With r²SCAN, we obtain for Fe4MoZr (F-43m, #216) a plasma frequency of 3.12 eV, an RMS Fermi velocity of 2.51 ×10⁵ m/s, a bulk resistivity × electron mean free path of 13.9 ×10⁻¹⁶ Ω m² and a degree of transport spin polarisation of 10 %.